Simulation summary

rubidium tetrafluoroberyllate (No. 62) was studied in HSE06, where its theoretical band gap equals 9.18 eV. tantalum carbide (100) on a hafnium nitride (100) substrate was studied in r²SCAN+rVV10, where its work of separation equals 3.95 J/m2, its smallest cross-interface atomic separation equals 2.20 Å and its Φ(film) − Φ(substrate) equals 1.47 eV. barium tungstate (001) on a Rb₂Se₃(010) substrate was studied in r²SCAN+rVV10, where its work of separation equals 0.35 J/m2, its smallest cross-interface atomic separation equals 2.88 Å and its interfacial dipole equals 0.50 eV. Within rev-vdW-DF2, CuAsTe (No. 62) is found to have a cell volume per atom of 25.0 Å^3/atom. YMn₄Fe₈ (No. 139) was studied in r2SCAN, where its Bader volume averaged over Y sites equals 14.8 Å3, its Bader volume averaged over Mn sites equals 12.9 Å3 and its Bader volume averaged over Fe sites equals 13.7 Å3. Within r2SCAN, Pd₈Te (No. 139) is found to have a N(EF) including spin-orbit coupling of 0.98 per eV per atom. chalcopyrite BeSiAs₂ was studied in r2SCAN, where its max. EO coefficient rij equals 0.94 pm/V, its max. electro-optic FOM (n³r) equals 28.0 pm/V and its maximum electro-optic figure of merit n³r/ε (ε along the field) equals 2.63 pm/V. Within r²SCAN+rVV10, Ag₂GaAlTe₄ (No. 82) is found to have a Te c-axis RMS displacement at 298 K of 0.131 Å and a r.m.s. amplitude of thermal vibration of Te transverse to the c-axis at T = 298 K of 0.122 Å. Within r²SCAN + SOC, conduction-band electrons in lithium nitrate (No. 167) is found to have a 300 K Seebeck coefficient when doped to 1e+18 carriers per cubic centimeter of -722 μV/K, a 300 K Seebeck coefficient when doped to 1e+19 carriers per cubic centimeter of -523 μV/K, a 300 K Seebeck coefficient when doped to 1e+20 carriers per cubic centimeter of -326 μV/K and a 300 K Seebeck coefficient when doped to 1e+21 carriers per cubic centimeter of -136 μV/K. Within r2SCAN, potassium magnesium chloride (No. 221) is found to have a shortest Mg–Cl bond length of 2.48 Å and a shortest K–Cl bond length of 3.51 Å. Fe₃ZnSn₂ (No. 191) was studied in r2SCAN, where its incompressibility equals 104 GPa. PbYbF₆ (No. 12) was studied in r2SCAN, where its ΔE_hull equals 128 meV atom⁻¹, its E_coh equals 4.35 eV per atom, its theoretical density equals 5.25 g cm⁻³ and its heat of formation with spin-orbit effects included equals -3.061 eV per atom. SnV3O9 (Cc) was studied in r²SCAN+U, where its Sn-site Vzz equals 1.98 ×10²¹ V/m² and its quadrupole asymmetry parameter for tin equals 0.71. Ba₅In₄ (No. 12) was studied in r2SCAN, where its incompressibility equals 20 GPa. DySnGe (No. 63) was studied in r2SCAN, where its highest lattice vibrational frequency equals 202 cm⁻¹, its mean phonon frequency equals 118 cm⁻¹, its Debye temperature from the mean phonon frequency equals 225 K, its width of the widest forbidden frequency range between phonon bands equals 0 cm⁻¹, its zero-point energy equals 21.9 meV atom⁻¹ and its specific heat at constant volume at 298 K equals 0.205 kJ/(kg K). Within PBEsol + SOC, Hf₅ZnSb₃ (No. 193) is found to have a plasma frequency of 2.2 eV, a root-mean-square Fermi velocity of 0.30 ×10⁶ m/s, a density of states at the Fermi level for both spins of 0.42 per eV per atom, an electron-phonon coupling parameter λep of 0.26, a transport electron-phonon coupling constant of 0.27 and an energy below which phonons contribute 50% of the transport coupling constant λtr of 12 meV. Within r²SCAN+rVV10, LiCa₂BiSe₄ (No. 10) is found to have a ΔE_hull of 49 meV atom⁻¹, an E_coh of 3.96 eV per atom, a theoretical density of 5.07 g cm⁻³ and a heat of formation with spin-orbit effects included of -1.492 eV per atom. Conduction-band electrons in Sr₃B₆O₁₁F₂ (No. 4) was studied in HSE06 + SOC, where its 600 K Seebeck coefficient when doped to 1e+18 carriers per cubic centimeter equals -517 μV/K, its 600 K Seebeck coefficient when doped to 1e+19 carriers per cubic centimeter equals -321 μV/K and its 600 K Seebeck coefficient when doped to 1e+20 carriers per cubic centimeter equals -142 μV/K. Pd_In in In₀.₄O₀.₆ glass (mean over sites) was studied in HSE06 (remark: this method failed its lab check; a learned potential made the glass), where its E(+1/0) - E_VBM equals 1.57 eV, its E_CBM - E(+1/0) equals 0.55 eV, its E(0/−1) - E_VBM equals 1.84 eV and its E_CBM - E(0/−1) equals 0.28 eV. HAsTeO5 (P21/c) was studied in r²SCAN+rVV10, where its vibrational free energy at 50 K equals 99 meV atom⁻¹, its vibrational free energy at 100 K equals 97 meV atom⁻¹, its vibrational free energy at 200 K equals 88 meV atom⁻¹, its vibrational free energy at 298 K equals 72 meV atom⁻¹ and its vibrational free energy at 1000 K equals -167 meV atom⁻¹. Mg₅HgO₆ (No. 164) was studied in PBEsol (remark: without LO-TO splitting), where its highest optical phonon frequency at Γ equals 640 cm⁻¹. Mo_Ti in Ti₆Co₇Al₁₆ (No. 225) (1 in 6) was studied in HSE06, where its substitutional energy equals 0.00 eV. Within HSE06 + SOC, Ti3B4 (Immm) is found to have a σcc/τ at zero doping and T = 300 K of 220 ×10¹⁸ per Ω m s, a σcc/τ at zero doping and T = 600 K of 230 ×10¹⁸ per Ω m s and a σcc/τ at zero doping and T = 900 K of 240 ×10¹⁸ per Ω m s. Within r2SCAN, VReB₂ (No. 109) is found to have a theoretical density of 11.44 g cm⁻³, an energy relative to competing phases of 30 meV atom⁻¹, an E_coh of 6.78 eV per atom and a DOS at the Fermi level of 0.37 per eV per atom.